r2SCAN run on LiTcO4 (space group Fd-3m) finished: E_compound − E_competing phases = 51 meV atom⁻¹